First-principles data

* TaMnFe2OsGe (Cmc21): PBEsol magnetization μ_0M (PBEsol) 1.03 T